First-principles data

| Compound | Symmetry | System | Functional | Remark | Result |
|---|---|---|---|---|---|
| MgLiTe2 | Amm2 | - | GGA-PBEsol | - | theoretical density 4.402 g cm⁻³; mean nearest-neighbour distance 2.802 Å; length of lattice vector a 5.360 Å; b-axis length 5.434 Å; length of lattice vector c 7.419 Å; mean bond length between the Li site and its 7 nearest neighbours 2.958 Å |
| Zr-Au-Ga compound Zr2AuGa | P4/mmm, No. 123 | - | PET-OMat-S (machine-learned potential) | - | lowest optical-branch frequency at the BZ center (negative for an imaginary mode) 85.26 cm-1 |
| HfCu3Si2 | C2/m | - | r²SCAN | - | electronic DOS at the Fermi energy 0.24 per eV per atom |
| Sr3InRhO6 (strontium indium rhodium oxide) | R-3c, No. 167 | F substituting for O, in the growth that favours it most | r2SCAN with HSE06 band edges | further charges may be stable | midgap formation energy 1.50 eV |
| Li2TcO4 (lithium technetium oxide) | I-42d, No. 122 | - | r²SCAN | - | m*_DOS (electrons) 1.3 m₀; CB effective density of states at room temperature 3.8e+19 cm^-3; gap to the next-higher conduction band in the same spin channel 0.49 eV; energy separation to the opposite-spin conduction band minimum 0.43 eV; hole effective mass 7.2 m₀; hole DOS mass mdh 5.1 m₀ |
| Sc2CuSi3 (scandium copper silicide) | Fmmm, No. 69 | (110) surface | r²SCAN | - | E_surf 1.27 J m-2 |
| Al4P2AsSb | R3m, No. 160 | +3% biaxial strain in the (0001) plane | r²SCAN | - | length of lattice vector a 4.146 Å; length of lattice vector c 39.05 Å; theoretical density 3.140 g cm⁻³; mean nearest-neighbour distance 2.437 Å; smallest first-neighbour distance of antimony 2.601 Å; distance from antimony to the furthest atom in its first coordination sphere 2.661 Å |
| Tl4SiCS6 | P-1, No. 2 | B substituting for C | the study of a defect (r2SCAN+rVV10, against HSE06's band edges, with one trapped carrier's self-interaction removed) | - | E_form (mid-gap Fermi level, growth conditions favoring the defect) -0.47 eV |
| ZrAsTe(010) surface | Immm, No. 71 | - | r²SCAN | - | E_surf 0.38 J m-2 |
| EuNi5As3 (europium nickel arsenide) | Cmcm, No. 63 | - | r²SCAN | - | Eu 5d partial density of states at the Fermi level per eV per Eu atom 0.38; Eu 4f partial density of states at the Fermi level per eV per Eu atom 0.42; Ni 3d partial density of states at the Fermi level per eV per Ni atom 0.59; As 4s partial density of states at the Fermi level per eV per As atom 0.028; As 4p partial density of states at the Fermi level per eV per As atom 0.31 |
| Hg2Li2RbCsS4 | Cmm2, No. 35 | - | PET-MAD-S 1.6 (machine-learned potential) | - | lowest optical-branch frequency at the BZ center (negative for an imaginary mode) 32.42 cm-1 |
| Nb2Se3 (10-1)/SrCu2O2 (100) interface | - | - | r2SCAN+rVV10 | this method failed a lab check: work of separation | work of separation per unit area 0.74 J m-2 |
| Sc-Os-Ga compound Sc2OsGa | P4/mmm, No. 123 | - | r²SCAN | - | Sc 3d partial density of states at the Fermi level per eV per Sc atom 0.33; Os 5d partial density of states at the Fermi level per eV per Os atom 0.16; Ga 4s partial density of states at the Fermi level per eV per Ga atom 0.016; Ga 4p partial density of states at the Fermi level per eV per Ga atom 0.32 |
| NbIr3Ga2 | P4/mmm | - | r²SCAN | - | electronic DOS at the Fermi energy 0.28 per eV per atom |
| Ba-In compound Ba2In | I4/mmm, No. 139 | - | r²SCAN | - | incompressibility 14 GPa |
| Mg-Ag-Ga compound Mg2AgGa | P4/mmm, No. 123 | - | r²SCAN | - | electronic DOS at the Fermi energy 0.30 per eV per atom |